DFT results

PBEsol gives alpha-quartz SiO2 [P3121, no. 152] ((0001) biaxial strain, ε = +1%) a lattice strain Δd/d_0 of the (0001) planes of -0.118 %.